DFT results

PET-MAD-S 1.6 (machine-learned potential) gives Zn$_4$Si$_3$GeN$_8$ (P1, No. 1) (P = 6 GPa) a cell volume per atom of 10.2 Å³/atom.
r²SCAN+rVV10 predicts that Ag$_2$BeSiTe$_4$ (I-4, No. 82) has a root mean square atomic displacement (Ag, ∥ c, 298 K) of 0.165 Å, a u$_{rms}$ of Ag perpendicular to c at 298 K of 0.159 Å, a root mean square atomic displacement (Be, ∥ c, 298 K) of 0.125 Å, a u$_{rms}$ of Be perpendicular to c at 298 K of 0.125 Å, a root mean square atomic displacement (Si, ∥ c, 298 K) of 0.105 Å and a u$_{rms}$ of Si perpendicular to c at 298 K of 0.106 Å.
r2SCAN gives Ti$_3$ZnO (Cmcm, No. 63) a real part ε$_1$ of the complex permittivity for 633 nm light of 1.9 and an imaginary part of the dielectric constant at a wavelength of 633 nm of 23.
r2SCAN gives Th$_5$Pt$_4$Cd (P4/mbm, No. 127) a crystallographic density D$_x$ of 13.63 g/cm3, an energy relative to the most stable decomposition products of 79 meV per atom, a cohesive energy per atom of 6.35 eV atom⁻¹ and a N(E$_F$) of 0.91 per eV per atom.
HSE06 + SOC gives valence-band holes in SrAg$_4$Sb$_2$ (R-3m, No. 166) a thermopower at 900 K for a doping level of 1e+18 cm⁻³ of -34 uV/K, a thermopower at 900 K for a doping level of 1e+19 cm⁻³ of -34 uV/K, a thermopower at 900 K for a doping level of 1e+20 cm⁻³ of -31 uV/K and a thermopower at 900 K for a doping level of 1e+21 cm⁻³ of 20 uV/K.
r²SCAN+U gives Cs$_4$CdNi$_3$F$_{12}$ (R-3m, No. 166) a root mean square atomic displacement (F, ∥ c, 298 K) of 0.116 Å and a u$_{rms}$ of F perpendicular to c at 298 K of 0.119 Å.
LDA gives KAgGe2H6 (Pm) (remark: doubtful: it relaxed to a cell whose proportions differ from the given one's by over 8%) an E$_{form}$ of -0.02 eV atom⁻¹.
r2SCAN predicts that HfCuZn2 (Cmcm) has a real part ε$_1$ of the complex permittivity for 633 nm light of -3.5 and an imaginary part of the dielectric constant at a wavelength of 633 nm of 13.
r²SCAN+rVV10 predicts that a film of tetragonal Zr$_2$Ni(101) on tetragonal CuGaSe$_2$(101) (remark: this method failed a lab check: work of separation) has a work of separation of 2.50 J/m^2.
PBEsol+DMFT predicts that Nb$_4$Rh$_4$Bi$_3$Sb (P-43m, No. 215) has a largest lasting magnetic moment of any d shell in the paramagnetic regime of 1.057 μ_B, a maximum instantaneous local moment of a d shell of 2.035 μ_B and a quasiparticle mass enhancement of 1.349.
r²SCAN+rVV10 predicts that Y$_3$Ag$_4$InS$_8$ (R-3m, No. 166) has a mean vibrational frequency of 152 cm⁻¹, a first-moment Debye temperature of 292 K, a largest phonon DOS gap of 0 cm⁻¹, a vibrational zero-point energy of 28.3 meV per atom and a specific heat at constant volume at 298 K of 0.352 J g⁻¹ K⁻¹.
r2SCAN predicts that Sr$_2$Mg$_3$Si$_4$ (C2/m, No. 12) has an elastic modulus c$_{44}$ of 39.9 GPa, an elastic modulus c$_{55}$ of 39.4 GPa, an elastic modulus c$_{66}$ of 38.4 GPa, an elastic modulus c$_{15}$ of -3.4 GPa, an elastic modulus c$_{25}$ of 4.9 GPa and an elastic modulus c$_{35}$ of -4.0 GPa.